{"compound": "In2LuAlSe2S4", "space_group": "P1, triclinic", "method": "HSE06 hybrid DFT", "remark": "doubtful: it includes the strain energy of another functional's geometry", "energy of mixing from In2LuAlS6 and In2LuAlSe6 in the R3 structure [meV/atom]": 8.297}